orthorhombic LaS₂ (Pnma), lanthanum vacancy (V_La), in the growth regime where the defect forms most readily by r2SCAN with HSE06 band edges (remark: further charges may be stable) → formation energy with Fermi level in mid gap 1.84 eV
monoclinic Y₄N₂Se₂S (C2/m), T = 300 K by DFT (r2SCAN) → cubic forces at classical thermal displacements percent of harmonic 15, four phonon percent of heat carrying phonons scattering 8, tunnelling percent of conductivity 2
Cs2KAlSb2 (Ibam), 121Sb Mössbauer spectrum by r2SCAN+rVV10 → isomer shift against InSb (Sb) 0.90 mm/s, quadrupole coupling (Sb) 7.98 mm/s, field gradient Vzz (Sb) -18.2 ×10²¹ V/m², field gradient's asymmetry (Sb) 0.26
Mn2Pd3Ga (Cmmm) by DFT (r2SCAN) → mean Bader charge (Mn) 0.81 e, mean Bader charge (Pd) -0.70 e, mean Bader charge (Ga) 0.50 e
tetragonal CoNiPdPt (I4̄m2) by DFT (r2SCAN) → quadrupole coupling size (Ni) 12.9 MHz, highest NQR line (Ni) 6.46 MHz, field gradient Vzz (Pd) 3.38 ×10²¹ V/m², field gradient's asymmetry (Pd) 0.00, quadrupole coupling size (Pd) 53.9 MHz, highest NQR line (Pd) 16.2 MHz
Sc3MgRu2 (P4/mmm), neutral Mg vacancy, Mg-rich by DFT (r2SCAN) → unrelaxed formation energy 1.26 eV, change of net moment 0.0 μB
tetragonal LaScRhSi₂ (I4̄m2) by hybrid DFT (HSE06) (remark: doubtful: it includes the strain energy of another functional's geometry) → energy of formation -1.04 eV per atom
triclinic LaB₂O₄Cl (P1̄), (011) surface plane, outermost layer O, subsurface BO, from the bulk band edges by hybrid DFT (HSE06) → surface ionization energy 8.02 eV
orthorhombic CuSi₂P₃ (Imm2), T = 300 K by DFT (r2SCAN) → cubic forces at classical thermal displacements percent of harmonic 16, four phonon percent of heat carrying phonons scattering 6, tunnelling percent of conductivity 0.00
baddeleyite-type NbON, (100) surface plane, outermost layer O, subsurface Nb, from the bulk band edges by DFT (r2SCAN) → surface electron affinity 5.20 eV
Ta2NbS6 (C2/m) by r2SCAN+rVV10 → width of hyperbolic range 0.50 eV, mean interband ε2 from 800 to 2500 nm 9.9
NaBeSb (P63/mmc), electrons by r2SCAN + SOC (remark: The undoped crystal's own electrons and holes change the coefficient by 10 μV/K or more up to 10¹⁸ per cm³ at 900 K, and the second set's often at heavier doping and lower temperature too. Those values hang on the gap, and on giving electrons and holes the same relaxation time. r2SCAN usually makes a gap too narrow. HSE06 gives these bands a gap of 1.27 eV) → Seebeck coefficient at 300 K (doping 1e+18 per cm³) -592 μV/K, Seebeck coefficient at 300 K (doping 1e+19 per cm³) -394 μV/K, Seebeck coefficient at 300 K (doping 1e+20 per cm³) -204 μV/K, Seebeck coefficient at 300 K (doping 1e+21 per cm³) -77 μV/K